r2SCAN+rVV10 run on Rh(100)/AlInAs2(001) [zincblende (100)] interface (remark: this method failed a lab check: work of separation) finished: interface separation energy = 2.78 J m-2
r2SCAN+rVV10 run on Fm-3m PrH2(110) on Fm-3m CaS(100), fit 2 (remark: this method failed a lab check: work of separation) finished: interface separation energy = 0.647 J m-2
r2SCAN+rVV10 run on TiN(100)/HfN(100) interface finished: interface separation energy = 1.35 J m-2, minimum distance across the interface d_min = 2.34 Å, work function difference (film minus the substrate) = 0.658 eV
r2SCAN+rVV10 run on Fm-3m NaBr(100) on P-42m AgIn5Se8(001) finished: interface separation energy = 0.344 J m-2, minimum distance across the interface d_min = 2.97 Å, potential step due to the interface dipole = -0.139 eV
r2SCAN+rVV10 run on AlSb(111)B/rhombohedral Ga2O3(0001) interface finished: interface separation energy = 1.94 J m-2, minimum distance across the interface d_min = 1.76 Å, potential step due to the interface dipole = 0.655 eV
r2SCAN+rVV10 run on PtS(110)/Cu2CdGeS4(110) interface finished: interface separation energy = 0.788 J m-2, minimum distance across the interface d_min = 2.28 Å, potential step due to the interface dipole = 1.04 eV
r2SCAN+rVV10 run on monoclinic Ga2O3(100)/InGaP2(100) [zincblende (110)] interface finished: interface separation energy = 0.51 J m-2, minimum distance across the interface d_min = 2.35 Å, potential step due to the interface dipole = 0.32 eV
r2SCAN+rVV10 run on Pd(111)/WSi2(101) interface finished: interface separation energy = 4.31 J m-2, minimum distance across the interface d_min = 2.19 Å, work function difference (film minus the substrate) = 0.13 eV
r2SCAN+rVV10 run on In(001)/HoRh(100) interface, fit 4 finished: interface separation energy = 3.29 J m-2, minimum distance across the interface d_min = 2.81 Å, work function difference (film minus the substrate) = -0.0455 eV
r2SCAN+rVV10 run on PbSb2O6(11-20)/InSe(0001) [P63/mmc] interface finished: interface separation energy = 0.258 J m-2, minimum distance across the interface d_min = 2.95 Å, potential step due to the interface dipole = 0.229 eV
r2SCAN+rVV10 run on NbTe4(100)/monoclinic Ga2O3(100) interface (remark: this method failed a lab check: work of separation) finished: interface separation energy = 0.34 J m-2
r2SCAN+rVV10 run on ZnFe2O4(100)/Sr3Sn2O7(100) interface finished: interface separation energy = 1.93 J m-2, minimum distance across the interface d_min = 1.80 Å, potential step due to the interface dipole = 2.52 eV
r2SCAN+rVV10 run on Pt2Si(100)/BaCu4S3(011) interface (remark: this method failed a lab check: work of separation) finished: interface separation energy = 1.47 J m-2
r2SCAN+rVV10 run on cubic C(100)/BiGaO3(100) interface finished: interface separation energy = 2.31 J m-2, minimum distance across the interface d_min = 1.41 Å, potential step due to the interface dipole = 2.23 eV
r2SCAN+rVV10 run on ZrTe2(0001)/La2SiO5(10-1) interface (remark: this method failed a lab check: work of separation) finished: interface separation energy = 0.328 J m-2
r2SCAN+rVV10 run on HfS3(001)/Zr3GeO8(001) interface finished: interface separation energy = 0.370 J m-2, minimum distance across the interface d_min = 3.12 Å, potential step due to the interface dipole = -0.463 eV
r2SCAN+rVV10 run on InGaP2(100) [zincblende (110)]/BaSiN2(010) interface finished: interface separation energy = 0.475 J m-2, minimum distance across the interface d_min = 3.52 Å, potential step due to the interface dipole = 2.57 eV
r2SCAN+rVV10 run on Pt(100)/Ni3Sn4(100) interface, fit 3 finished: interface separation energy = 3.90 J m-2, minimum distance across the interface d_min = 2.47 Å, work function difference (film minus the substrate) = 1.41 eV
r2SCAN+rVV10 run on CoS2(100)/MgAs4(101) interface (remark: this method failed a lab check: work of separation) finished: interface separation energy = 0.52 J m-2
r2SCAN+rVV10 run on YPt3(100)/Sr3Sn2O7(100) interface (remark: this method failed a lab check: work of separation) finished: interface separation energy = 2.12 J m-2
r2SCAN+rVV10 run on K(100)/RuB2(110) interface finished: interface separation energy = 1.18 J m-2, minimum distance across the interface d_min = 2.95 Å, work function difference (film minus the substrate) = -3.21 eV
r2SCAN+rVV10 run on YAlO3(001)/Si(110) interface finished: interface separation energy = 2.16 J m-2, minimum distance across the interface d_min = 1.77 Å, potential step due to the interface dipole = -2.59 eV
r2SCAN+rVV10 run on cubic SrZrO3(100)/Ge(110) interface, fit 4 finished: interface separation energy = 0.972 J m-2, minimum distance across the interface d_min = 1.88 Å, potential step due to the interface dipole = -1.83 eV
r2SCAN+rVV10 run on PbZrO3(001)/CdSnAs2(100) interface finished: interface separation energy = 0.496 J m-2, minimum distance across the interface d_min = 1.82 Å, potential step due to the interface dipole = -0.831 eV